DFT results

ZnSe (space group R3m) by r²SCAN -> cell volume V (hexagonal axes, 18 atoms) 409.4 Å³, volume per atom 22.75 Å³